DFT results

Ca4TiSi4O14·5H2O [P1]; r2SCAN+rVV10; unit cell volume 377.0 Å³; number of atoms in the cell 38
Sn4Mg2CN [P-3m1]; DFT-r2SCAN; cell volume V (8 atoms) 152.6 Å³; volume per atom 19.07 Å³
NbZnGa [P4/nmm]; r2SCAN+SOC; unit cell volume (6 atoms) 93.16 Å³
NbTa2C3 [Cmmm]; DFT-r2SCAN; unit-cell volume (Z = 4) 268.3 Å³
Cu3Au-type ZnPt3; DFT-PBE; volume of the conventional unit cell 60.88 Å³; number of atoms in the cell 4
BiSnCu2Au2 [I4mm]; DFT-r2SCAN; cell volume 230.2 Å³; number of formula units Z 2
LaOS [Cmce]; DFT-PBE; cell volume V (Z = 8) 472.6 Å³; volume per atom 19.69 Å³
Ru3CoV4 [Im-3m]; DFT-r2SCAN; unit-cell volume (16 atoms) 210.0 Å³
TaTiBaNaO6 [R3m]; DFT-r2SCAN; conventional cell volume (hexagonal axes) 377.7 Å³; number of formula units Z 3
In5CuY [P4/mmm]; DFT-PBEsol; unit cell volume (7 atoms) 157.5 Å³
Cd5S4Se [R3m]; PET-OMAD-S+D3(BJ) (machine-learned potential); volume of the conventional unit cell (hexagonal axes, 30 atoms) 739.3 Å³
Cu2Co2AlTa [Imm2]; DFT-PBEsol; unit cell volume 148.5 Å³; number of atoms in the cell 12; volume per atom 12.38 Å³